Within r2SCAN+rVV10, triclinic C12H12AgN3O3S (No. 2) is found to have a C24 of -1.2 GPa, a C25 of -1.1 GPa, a C26 of -0.8 GPa, a C34 of -0.4 GPa, a C35 of 4.6 GPa and a C36 of 0.4 GPa.